Calculated properties

- Heusler MnNi2Sn (space group Fm-3m): DFT (PBEsol) unit cell volume 211.9 Å³, number of formula units Z 4, volume per atom 13.24 Å³
- BeGeSb2 (space group No. 122): r2SCAN+rVV10 unit cell volume 402.4 Å³, number of formula units Z 4
- MnNiGeO4 (space group Imma): PBE+U unit cell volume (Z = 8) 625.0 Å³
- Sc3Au4 (space group I4/mmm): HSE06 hybrid DFT conventional cell volume (Z = 2) 272.7 Å³
- BaSr2CdTe4 (space group No. 10): r2SCAN meta-GGA conventional cell volume 297.8 Å³, number of formula units Z 1
- Ca2NbN3 (space group No. 15): HSE06 hybrid DFT unit cell volume (24 atoms) 366.8 Å³
- Hf2AuAl (space group I4/mmm): SCAN+rVV10 unit-cell volume 143.8 Å³, number of atoms in the cell 8, volume per atom 17.98 Å³
- BeCdPb2Bi4 (space group No. 82): DFT (PBEsol) volume of the unit cell 559.9 Å³, number of formula units Z 2
- AgCo(SeO4)2 (space group C2/m): r2SCAN+U unit cell volume 318.2 Å³, number of atoms in the cell 24
- fcc Fe (space group Fm-3m): DFT (PBE) (remark: not the ground state) volume of the conventional unit cell (4 atoms) 42.15 Å³
- Ti2SiGe (space group No. 31): MACE-MPA-0 (machine-learned potential) cell volume V 123.0 Å³, number of formula units Z 2
- PdPtAuIn (space group No. 216): r2SCAN meta-GGA cell volume (16 atoms) 269.1 Å³
- RbCdBiF6 (space group No. 149): DFT (PBEsol) cell volume 186.2 Å³, number of atoms in the cell 9, volume per atom 20.69 Å³
- SbSeCl (space group No. 12): rVV10 cell volume (12 atoms) 337.4 Å³, volume per atom 28.11 Å³
- CoZn (space group No. 123): r2SCAN meta-GGA volume of the unit cell (2 atoms) 24.12 Å³
- barium bismuthate (space group No. 221): SevenNet-l3i5 (machine-learned potential) unit cell volume 86.70 Å³, number of atoms in the cell 5
- SrCaAg2Cu2Si4 (space group No. 21): HSE06 hybrid DFT unit cell volume 368.4 Å³, number of formula units Z 2
- MoNi5 (space group No. 189): TM conventional cell volume 67.01 Å³, number of formula units Z 1
- NiAl3SiN5 (space group P42mc): r2SCAN meta-GGA cell volume V 201.6 Å³, number of atoms in the cell 20
- Ni2CuIn (space group Fm-3m): r2SCAN meta-GGA unit cell volume (Z = 4) 206.7 Å³
- cobalt(II) sulfide (space group No. 186): r2SCAN meta-GGA cell volume (Z = 2) 71.68 Å³
- zinc-blende boron antimonide: DFT (PBE) unit-cell volume (8 atoms) 146.5 Å³
- Ni2Cu49Ge6 (space group No. 8): r2SCAN meta-GGA cell volume (114 atoms) 1347 Å³, volume per atom 11.82 Å³
- Na3Pt (space group No. 193): DFT (PBE) volume of the unit cell (Z = 2) 247.0 Å³
- MgNi2Cl6 (space group Fdd2): DFT (PBE) unit cell volume (72 atoms) 1547 Å³, volume per atom 21.49 Å³
- Ti2NbAl3 (space group No. 164): PET-OMAD-S (machine-learned potential) conventional cell volume (Z = 1) 96.61 Å³
- InScAl2O6 (space group No. 14): MACE-MPA-0 (machine-learned potential) conventional cell volume 224.3 Å³, number of atoms in the cell 20
- K2AgTaTe4 (space group No. 70): r2SCAN+rVV10 unit cell volume (64 atoms) 2290 Å³
- SO3 (space group P21/c): r2SCAN+rVV10 unit-cell volume 203.2 Å³, number of formula units Z 4
- Sr2PdAgN (space group No. 123): r2SCAN+SOC unit cell volume (Z = 1) 112.4 Å³
- lithium difluorophosphate (space group No. 63): r2SCAN+rVV10 unit cell volume (24 atoms) 265.7 Å³
- NaNb2O4 (space group No. 59): r2SCAN meta-GGA unit cell volume (28 atoms) 362.9 Å³